Calculated properties

| Formula | Symmetry | System | Functional | Remark | Result |
|---|---|---|---|---|---|
| non-crystalline germanium-selenium-sulfur (19 at.% Ge, 6 at.% Se and 75 at.% S) | - | - | r2SCAN with HSE06's shift | a learned potential made the glass; this method failed a lab check: Tauc gap, between like materials | computed optical gap E_opt from Tauc extrapolation 2.366 eV |
| Hg2InY2 | P4/mbm, #127 | -4.5% biaxial strain in the (100) plane, other dimensions held | DFT-PBEsol | - | DOS within ~0.2 eV of E_F 0.611 states/eV per atom; ΔE vs. the undeformed cell 58.15 meV atom⁻¹; mean in-plane stress σ_∥ (positive = tensile) -9.336 GPa |
| AlBaLaO4 | P212121, #19 | - | DFT-r2SCAN | - | bulk-to-shear modulus ratio 2.03; v_l 5.66 km s⁻¹; transverse elastic wave velocity v_t 3.09 km s⁻¹; average sound speed v_avg 3.45 km s⁻¹; Debye temp. 417 K; κ_ph,min 1.1 W/(m K) |
| amorphous HfSiO4 | - | As on Si's site, mean over sites, Fermi level at the valence band's top, against black As and Si | DFT-r2SCAN | the same calculation in HSE06 failed its lab check; a learned potential made the glass | ΔH_f of the defect, charge state +1 3.56 eV; ΔH_f of the defect, charge state 0 6.26 eV; ΔH_f of the defect, charge state -1 7.41 eV |
| Cu3Au-type Ir3V | - | - | PBEsol + SOC | - | phonon energy at which the cumulative resistivity at 77 K reaches 50% of its total 18 meV |
| InO8Rh3Sr2 | R3m, #160 | - | DFT-r2SCAN | - | r²SCAN energy gap without spin-orbit interaction 1.56 eV |
| Bi10Mo3O24 | C2 | Mo on Bi's site, site 4c at 0.24 0.48 0.81 | r2SCAN with HSE06 band edges | From another starting structure this defect rearranged the whole cell, so a lower form exists, its energies are upper limits, and its levels may be wrong | (3+/2+) thermodynamic transition level above the valence band edge 2.60 eV; (3+/2+) thermodynamic transition level below the conduction band edge 1.22 eV; (2+/0) thermodynamic transition level above the valence band edge 2.80 eV; (2+/0) thermodynamic transition level below the conduction band edge 1.01 eV; (0/-) thermodynamic transition level above the valence band edge 3.21 eV; (0/-) thermodynamic transition level below the conduction band edge 0.61 eV |
| Bi7O18Ta3 | P1, #1 | Sn substitutional on Bi, site 1a at 0.9 0.7 0.41 | DFT-HSE06 | - | (+/-) thermodynamic transition level above the valence band edge 1.69 eV; (+/-) thermodynamic transition level below the conduction band edge 1.98 eV |
| cubic Sc4C3(110)/cubic GaAs(110) interface | - | - | r2SCAN+rVV10 with HSE06 band edges | - | valence band offset of Sc4C3 with respect to GaAs 1.26 eV; conduction band offset of Sc4C3 with respect to GaAs 0.919 eV |
| carbon | Fd-3m, #227 | interstitial Cu (Cu_i) diffusion, diamond-cubic, q = 0, unpaired electrons: 1 | DFT-r2SCAN | - | ΔE_m for 3D migration 0.24 eV |
| In2P4SiZn | I-42m, #121 | - | B3LYP+SOC | - | lowest ω_opt(Γ) (< 0 if imaginary) 90.14 cm⁻¹ |
| BaMn2Sb2 | I4/mmm, #139 | - | vdW-DF3-opt2 | in its own antiferromagnetic order | net spin moment 0.00 μB/atom |